Crystal	Space group	Case	Theory	Remark	Result
Hf₅TaC₄N₂	P3̄m1	-	r2SCAN meta-GGA	-	density of states within about 0.4 eV of the Fermi level 0.178 states/eV per atom
Cu9In2Ge	P4/mmm	-	DFT (PBEsol)	-	density of states within about 0.4 eV of the Fermi level 0.306 states/eV per atom
MoAl4	P1	Cd substituting for Al (site 2 of 7), 1 in 24	HSE06 hybrid DFT	-	density of states within about 0.4 eV of the Fermi level 0.292 states/eV per atom
La₂Rh₄AlGe₃	P4̄m2	neutral Rh vacancy (site 1 of 3), 30-atom supercell	r2SCAN meta-GGA	-	density of states within about 0.4 eV of the Fermi level 0.592 states/eV per atom
Ca₃W₂N₆	I4/mmm	-3.6% (001) biaxial strain	MS2	-	density of states within about 0.4 eV of the Fermi level 0.101 states/eV per atom
La₆Al₂O	Fm3̄m	neutral antisite La on the Al sublattice, 36-atom supercell	v2-sregTM	-	density of states within about 0.4 eV of the Fermi level 1.200 states/eV per atom
CuPtNi₂Al₄	C2/m	-	DFT (PBEsol)	-	density of states within about 0.4 eV of the Fermi level 0.340 states/eV per atom
Ta2Al	I41/amd	neutral Ta vacancy (next to 4 Al and 8 Ta), 24-atom cell	HSE06 hybrid DFT	-	density of states within about 0.4 eV of the Fermi level 0.437 states/eV per atom
MnCoB2	Pmc21	-	r2SCAN meta-GGA	-	density of states within about 0.4 eV of the Fermi level 0.447 states/eV per atom; spin polarisation near the Fermi level -45.44 %; largest spin moment on one atom 2.188 μB
MgZr₂In	I4/mmm	neutral interstitial N atom, 32-atom supercell	DFT-LDA	-	density of states within about 0.4 eV of the Fermi level 0.806 states/eV per atom
Au2Cu2Sn	I4mm	-	DFT (PBEsol)	-	density of states within about 0.4 eV of the Fermi level 0.291 states/eV per atom
MnGe₂	P4/mmm	in the ferromagnetic phase	DFT (PBEsol)	-	density of states within about 0.4 eV of the Fermi level 0.637 states/eV per atom; spin polarisation near the Fermi level -36.01 %; largest spin moment on one atom 0.680 μB
Pd₅SnTe₂	Fmmm	-	rev-vdW-DF2	-	density of states within about 0.4 eV of the Fermi level 0.426 states/eV per atom
Ga₇AlN₅As₃	P3m1	-3% (0001) biaxial strain	DFT (PBEsol)	-	density of states within about 0.4 eV of the Fermi level 0.113 states/eV per atom; energy relative to the unstrained cell 21.33 meV/atom; mean in-plane stress, positive in tension -7.952 GPa
Ti₇TaC₄	R3m	neutral Ti vacancy (site 3 of 3), 24-atom supercell	TM	-	density of states within about 0.4 eV of the Fermi level 0.593 states/eV per atom
SrPd₃P	Pm	Se incorporated on the P sublattice, 1 of 6 replaced	r2SCAN+rVV10	-	density of states within about 0.4 eV of the Fermi level 0.316 states/eV per atom
MgSn₃O₄	Cmcm	using the MgZn₃O₄ cell parameters	rev-vdW-DF2	-	density of states within about 0.4 eV of the Fermi level 0.213 states/eV per atom
VMoSi₄	C2/m	-	HSE06 hybrid DFT	-	density of states within about 0.4 eV of the Fermi level 0.274 states/eV per atom
6R-TaSe₂	-	P incorporated on the Se sublattice (site 4 of 4), 6.25% P substitution	v2-sregTM	doubtful: the cells may differ in a second way, such as a distortion that only some of them made, so their differences needn't come from the stated change	density of states within about 0.4 eV of the Fermi level 0.518 states/eV per atom
HfPdZn₄	P4/mmm	-	WC	-	density of states within about 0.4 eV of the Fermi level 0.456 states/eV per atom
ScHfRhZn	F-43m	Ni substituting for Rh, 1 in 8	r2SCAN meta-GGA	-	density of states within about 0.4 eV of the Fermi level 0.623 states/eV per atom
ordered Mn₃Al₉.₅Ga₀.₅	Cm	-	DFT (PBEsol)	-	density of states within about 0.4 eV of the Fermi level 0.521 states/eV per atom; spin polarisation near the Fermi level 8.46 %; largest spin moment on one atom 0.866 μB
LaPdBi₂	C2/m	Mg incorporated on the Bi sublattice (4-fold site), 1 of 16 replaced	HSE06 hybrid DFT	-	density of states within about 0.4 eV of the Fermi level 0.417 states/eV per atom
WCo₃AlCu	I4/mmm	-	HSE12s	doubtful: the cell isn't fully relaxed	density of states within about 0.4 eV of the Fermi level 0.309 states/eV per atom; spin polarisation near the Fermi level -1.66 %; largest spin moment on one atom 1.988 μB
BiSbAs2	R3m	Sn substituting for Sb, 1 in 7	rVV10	-	density of states within about 0.4 eV of the Fermi level 0.198 states/eV per atom
MnCu₂Al₃	Cmmm	-	MS1	-	density of states within about 0.4 eV of the Fermi level 0.318 states/eV per atom; largest spin moment on one atom 2.200 μB
In₄AuAs₅	Imm2	-	r2SCAN meta-GGA	-	density of states within about 0.4 eV of the Fermi level 0.395 states/eV per atom; highest zone-centre vibration of the computed cell 215.8 cm⁻¹
orthorhombic MnAl₆	-	-	HSE06 hybrid DFT	-	density of states within about 0.4 eV of the Fermi level 0.215 states/eV per atom
VW₂GeSi₅	I4mm	neutral antisite Si on the Ge sublattice, 36-atom supercell	r2SCAN+SOC	-	density of states within about 0.4 eV of the Fermi level 0.246 states/eV per atom
SrRh₆Sn₃As	P6̄m2	neutral Sr self-interstitial, 33-atom supercell	DFT (PBEsol)	-	density of states within about 0.4 eV of the Fermi level 0.394 states/eV per atom
TaMo₃S₇Se	P3m1	-	GFN1-xTB (tight binding)	doubtful: it relaxed to a cell whose proportions differ from the given one's by over 8%	density of states within about 0.4 eV of the Fermi level 0.215 states/eV per atom
NbW₂MoS₈	Imm2	neutral S vacancy (site 2 of 4), 24-atom supercell	optB88-vdW	-	density of states within about 0.4 eV of the Fermi level 0.197 states/eV per atom